Simulation summary

Rh$_7$Ga in Fm$\bar{3}$m, no. 225 | GFN1-xTB (tight binding) | unit cell volume (Z = 4): 435.0 Å³ | volume per atom: 13.60 Å³
YInF$_6$ in Pmn2$_1$, no. 31 | r²SCAN+rVV10 | volume of the unit cell (16 atoms): 184.8 Å³
ZnC$_2$O$_4$ in P2$_1$/c, no. 14 | r²SCAN+rVV10 | conventional cell volume (Z = 2): 140.7 Å³
LuY15Ge16O56 in R-3m | r2SCAN | unit-cell volume (hexagonal axes, 264 atoms): 2920 Å³ | volume per atom: 11.06 Å³
Hf3SnO8 in P-4m2 | PBEsol | unit cell volume (Z = 1): 131.9 Å³
La2W4SiGe3C2 in I4mm | r2SCAN | cell volume V: 403.9 Å³ | number of formula units Z: 2
Cu$_2$AgSi$_3$P$_3$S$_3$ in P31m, no. 157 | r2SCAN | conventional cell volume: 222.0 Å³ | number of formula units Z: 1
LaYAl$_2$O$_6$ in R32, no. 155 | r2SCAN | cell volume V (hexagonal axes): 315.8 Å³ | number of formula units Z: 3 | volume per atom: 10.53 Å³
Ta2NbS6 in P-31m | vdW-DF-cx | volume of the conventional unit cell: 168.3 Å³ | number of formula units Z: 1
russellite Bi$_2$WO$_6$ | HSE06+D3 | unit-cell volume (36 atoms): 477.4 Å³
BaPbSn in P-3m1 | r²SCAN+rVV10 | unit-cell volume (Z = 2): 217.5 Å³
AgSbTe$_3$ in R$\bar{3}$m, no. 166 | r²SCAN+rVV10 | cell volume (hexagonal axes): 846.9 Å³ | number of atoms in the cell: 30
Al$_2$Cu in C2/m, no. 12 | PET-MAD-S 1.6 (machine-learned potential) | cell volume (12 atoms): 169.4 Å³ | volume per atom: 14.12 Å³
Mn$_2$RhPt$_2$ in I4mm, no. 107 | PBE | volume of the unit cell (Z = 2): 143.4 Å³ | volume per atom: 14.34 Å³
InGaAl2Se6 in R3 | PBE | cell volume V (hexagonal axes, 30 atoms): 681.5 Å³ | volume per atom: 22.72 Å³
GeSi$_2$C$_2$Sn in P3m1, no. 156 | PET-OMat-S (machine-learned potential) | conventional cell volume: 94.63 Å³ | number of atoms in the cell: 6
Gd11Ir3Br15 in P63/m | r²SCAN+rVV10 | unit-cell volume: 1787 Å³ | number of atoms in the cell: 58 | volume per atom: 30.81 Å³
C$_6$H$_8$N$_2$ in P2$_1$/c, no. 14 | rVV10 | volume of the unit cell (32 atoms): 275.0 Å³
BaHfV$_2$O$_7$ in Imma, no. 74 | PBEsol | volume of the unit cell: 525.6 Å³ | number of formula units Z: 4
La$_4$PSeS$_2$ in I$\bar{4}$m2, no. 119 | PBEsol | unit cell volume (16 atoms): 411.6 Å³
Ti$_4$W$_8$Au$_3$ in I4mm, no. 107 | r2SCAN | unit cell volume (Z = 2): 486.9 Å³
WFe$_5$ in P$\bar{6}$2m, no. 189 | PBEsol (remark: doubtful) | unit cell volume: 65.75 Å³ | number of atoms in the cell: 6 | volume per atom: 10.96 Å³
Ge$_6$Se$_5$Te in C2/m, no. 12 | BEEF-vdW | unit cell volume (24 atoms): 599.5 Å³ | volume per atom: 24.98 Å³
InAl5As6 in P3m1 | PBEsol | unit cell volume (Z = 1): 285.0 Å³ | volume per atom: 23.75 Å³